Computed values

According to r2SCAN+rVV10, C7H5Cl2NO in Cc has a carbon 2p occupation number per atom of 2.6, a centre of gravity of the occupied C 2p states with respect to the top of the valence band of -5.04 eV, a hydrogen 1s occupation number per atom of 0.7, a centre of gravity of the occupied H 1s states with respect to the top of the valence band of -6.27 eV, an oxygen 2p occupation number per atom of 4.7 and a centre of gravity of the occupied O 2p states with respect to the top of the valence band of -3.34 eV. According to r2SCAN+rVV10 with HSE06 band edges, an aluminum-on-beryllium substitution (Al_{Be}) in K4BeP2 (potassium beryllium phosphide) in R-3m (in the growth environment that most promotes this defect) has a ΔEf(q = +1) with the Fermi energy at the VBM of -0.09 eV. At the r2SCAN meta-GGA level, Y2MgIn3 in Fmmm shows an atomic volume of 25.1 A^3/atom. At the r2SCAN meta-GGA level, B2 Ba1 Ge1 O6 in R-3 (600 K) shows a median heat-carrier speed in the most thermally conductive direction of 2.5 km s⁻¹ and a median lifetime of the phonons responsible for heat conduction along the easiest heat-flow direction of 3.9 ps. According to HSE06 hybrid DFT, Ac1 O6 Te1 Tl1 in P-31c has a calculated Eg^dir of 3.49 eV, a calculated electronic band gap Eg with SOC included of 3.45 eV and a calculated direct band gap with SOC of 3.45 eV. According to r2SCAN meta-GGA, Ni2PdAl3 in P4/mmm has an elastic stiffness C11 of 232 GPa, an elastic stiffness C12 of 141 GPa, an elastic stiffness C13 of 153 GPa, an elastic stiffness C33 of 219 GPa, an elastic stiffness C44 of 115 GPa and an elastic stiffness C66 of 113 GPa. At the HSE06 hybrid DFT level, Ba2 Ge1 Te4 in P21/m shows a total magnetic moment per atom of 0.00 μ_B/atom. According to r2SCAN meta-GGA, PtAg3Au4 intermetallic in I4/mmm has a reflectance at a wavelength of 450 nm of 51 %, a reflectance at a wavelength of 550 nm of 60 %, a reflectance at a wavelength of 633 nm of 67 % and a reflectance at a wavelength of 650 nm of 68 %. At the r2SCAN meta-GGA level, CuGaS2 in Pmn21 shows an elastic stiffness C44 of 49.5 GPa, an elastic stiffness C55 of 47.0 GPa and an elastic stiffness C66 of 21.9 GPa. According to r2SCAN meta-GGA, VMo11 intermetallic in Immm has an average partial charge on vanadium by Bader partitioning of 0.76 e and an average partial charge on molybdenum by Bader partitioning of -0.07 e. According to r2SCAN meta-GGA, Pd2CuAl intermetallic in I4/mmm (remark: metallic, and in good metals electrons carry most of the heat) has a B/G of 2.73, a longitudinal acoustic velocity of 5.33 km s⁻¹, a shear sound velocity of 2.65 km s⁻¹, an average speed of sound of 2.97 km s⁻¹, a θD of 371 K and a κph,min of 1.0 W/(m·K). At the r2SCAN meta-GGA level, pyrite-type RuSe2 (temperature: 300) shows a lattice thermal conductivity along the most conductive direction at room temperature (BTE, r2SCAN) of 22.27 W/(m·K), an average lattice thermal conductivity κL at room temperature without isotope scattering (Boltzmann transport equation, r2SCAN) of 26.89 W/(m·K), a r2SCAN BTE 4ph share of heat-carrying phonon scattering at room temperature of 5.0 %, a phonon mean-free-path at a normalised accumulated thermal conductivity of 0.5 at room temperature (Peierls–Boltzmann equation, r²SCAN) of 55.6 nm, a lattice thermal conductivity κa at room temperature from r2SCAN BTE calculations of 22.27 W/(m·K) and a lattice thermal conductivity along the b axis at room temperature (BTE, r2SCAN) of 22.27 W/(m·K).